Task: estimate the PET-OMat-S (machine-learned potential) result for Li2SiSeO6 [R3].
Answer: volume of the unit cell (hexagonal axes) 282.9 Å³ and number of atoms in the cell 30

Task: estimate the PET-OMat-S+D3(BJ) (machine-learned potential) result for AlGaInN3 [Cm].
Answer: volume of the unit cell (Z = 4) 299.3 Å³ and volume per atom 12.47 Å³